{"formula": "amorphous Ge15In13Se72", "xc": "r²SCAN", "remark": "a learned potential made the glass", "εs": 10.908}
{"formula": "amorphous SiAlOxNy (Si:Al = 60:40, O:N = 67:33)", "xc": "r²SCAN", "remark": "a learned potential made the glass", "εs": 7.039}
{"formula": "amorphous Al0.47B0.31Y0.22O1.5", "xc": "r²SCAN", "remark": "a learned potential made the glass", "εs": 9.104}
{"formula": "amorphous Si72Ge20Ti8 oxide", "xc": "r²SCAN", "remark": "a learned potential made the glass", "εs": 4.327}
{"formula": "amorphous Si0.54Li0.3Al0.16O1.47", "xc": "r²SCAN", "remark": "a learned potential made the glass", "εs": 5.28}
{"formula": "amorphous Ge25S29Se46", "xc": "r²SCAN", "remark": "a learned potential made the glass", "εs": 6.873}
{"formula": "amorphous Sn57Ga23Ge20 oxide", "xc": "r²SCAN", "remark": "a learned potential made the glass", "εs": 13.799}
{"formula": "amorphous Al48Si38Hf14 oxide", "xc": "r²SCAN", "remark": "a learned potential made the glass", "εs": 7.498}